Calculated properties

compound; space group; system; functional; result
(001) BaGeS3 surface; No. 14; BaS termination above S, from the bulk band edges; hybrid DFT (HSE06); surface electron affinity χ 2.1 eV
MnNi4Sn; C2/m; -; DFT (r2SCAN); calculated band gap 0.0 eV